First-principles data

Q: What does r2SCAN meta-GGA give for MgZrFeGe2 (C2/m)?
A: The mean distance from the Mg site to its 10 nearest neighbours is 2.863 Å.